Simulation summary

Task: estimate the r²SCAN result for RhPt [No. 12].
Answer: density of electronic states at ε_F 1.64 per eV per atom

Q: What does r²SCAN+U give for CrWMoO6 [No. 163]?
A: The O 2p PDOS per atom integrated over occupied states is 4.9 and the occupied O 2p band centre relative to the VBM is -4.27 eV.

Q: What does PBEsol+DMFT at 600 K with a fixed double counting, paramagnetic give for Li6Nb4Mn5H30 [No. 79]?
A: The charge gap of the paramagnetic DMFT solution is 0.0 eV, the mass renormalisation factor within DMFT is 1.27, the Sommerfeld coefficient γ per formula unit from DMFT is 55.1 mJ/(mol K²), the max. local √⟨m_z²⟩ (DMFT) is 1.72 μ_B and the long-time local moment from DMFT is 0.41 μ_B.

Task: estimate the B3LYP result for yttrium iron garnet (YIG).
Answer: total (electronic + ionic) dielectric constant 19
Measurements on it find a static permittivity of 15 (garnet, microwave frequency).